Calculated properties

cubic Ba2FeTiO6 (barium iron titanium oxide) in Fm-3m, cubic was studied in r²SCAN+U, where its ΔEf equals -2.8 eV/atom. Within r²SCAN+rVV10, orthorhombic La2Te (lanthanum telluride) in Cmcm, orthorhombic is found to have a magnetization M of 0.0 Bohr magnetons per atom. PbCd3SeS3 in Cm was studied in HSE06 (remark: doubtful: it includes the strain energy of another functional's geometry), where its excess enthalpy over a mechanical mixture of I-42m PbCd3Se4 and I-42m PbCd3S4 equals -0.725 meV atom⁻¹. Within HSE06, trigonal GaSi2Se in P-3m1, trigonal is found to have a calculated smallest valence-to-conduction band separation at the same k-point of 1.62 eV. Within r2SCAN, orthorhombic SrAg5In2 intermetallic in Immm, orthorhombic is found to have a Sr-4d N(EF) per eV per Sr atom of 0.55, an Ag-4d N(EF) per eV per Ag atom of 0.044, an In-5s N(EF) per eV per In atom of 0.075 and an In-5p N(EF) per eV per In atom of 0.63. hexagonal ZrTiAl intermetallic in P6_3/mmc, hexagonal was studied in r2SCAN, where its ρλ figure of merit along the worst transport axis equals 14.9 ×10⁻¹⁶ Ω m². monoclinic Rb2Sc2NpSe6 (rubidium scandium neptunium selenide) in C2/m, monoclinic was studied in r²SCAN+rVV10, where its Sc quadrupolar coupling magnitude equals 0.692 MHz and its max. NQR freq. (Sc) equals 0.147 MHz. Within HSE06 + spin-orbit coupling, RuB2 in Pmmn is found to have an undoped conductivity σ along lattice vector c divided by scattering time τ at room temperature of 240 ×10¹⁸ per Ω m s, an undoped conductivity σ along lattice vector c divided by scattering time τ at 600 K of 240 ×10¹⁸ per Ω m s and an undoped conductivity σ along lattice vector c divided by scattering time τ at 900 K of 240 ×10¹⁸ per Ω m s.